- tin arsenide (SnAs) [R3m]: r²SCAN+rVV10 unit cell volume (hexagonal axes, 12 atoms) 346.7 Å³, volume per atom 28.89 Å³
- ordered Sc$_{0.25}$Ga$_{0.25}$Al$_{0.5}$N [P4mm]: r2SCAN unit cell volume 75.67 Å³, number of atoms in the cell 8
- BaCuTeF [P4/nmm]: r²SCAN+rVV10 unit cell volume 180.2 Å³, number of formula units Z 2, volume per atom 22.53 Å³
- HfNb$_{2}$Zr$_{3}$C$_{3}$N$_{3}$ [P31m]: PBE unit cell volume (Z = 1) 143.5 Å³